Y$_6$CSe$_3$S$_2$ (C2/m, monoclinic); r2SCAN; plasma frequency 3.74 eV; rms Fermi velocity 5.94 ×10⁵ m/s; resistivity times mean free path 21.5 ×10⁻¹⁶ Ω m²; lowest plasma frequency 3.04 eV; highest plasma frequency 4.06 eV; resistivity times mean free path along best axis 18.2 ×10⁻¹⁶ Ω m²
intermetallic Y$_2$PtGa$_3$ (Cm, monoclinic); r2SCAN; plasma frequency 3.43 eV; rms Fermi velocity 4.82 ×10⁵ m/s; resistivity times mean free path 21.6 ×10⁻¹⁶ Ω m²; lowest plasma frequency 2.78 eV; highest plasma frequency 3.87 eV; resistivity times mean free path along best axis 17.2 ×10⁻¹⁶ Ω m²
erbium cobalt germanide (ErCoGe$_2$) (Cmcm, orthorhombic); r2SCAN; plasma frequency 4.73 eV; rms Fermi velocity 6.03 ×10⁵ m/s; resistivity times mean free path 13.6 ×10⁻¹⁶ Ω m²; lowest plasma frequency 2.64 eV; highest plasma frequency 5.88 eV; resistivity times mean free path along best axis 9.13 ×10⁻¹⁶ Ω m²
intermetallic Sc$_6$InAl$_5$ (Immm, orthorhombic); r2SCAN; plasma frequency 3.19 eV; rms Fermi velocity 4.42 ×10⁵ m/s; resistivity times mean free path 23.4 ×10⁻¹⁶ Ω m²; lowest plasma frequency 3.12 eV; highest plasma frequency 3.24 eV; resistivity times mean free path along best axis 22.9 ×10⁻¹⁶ Ω m²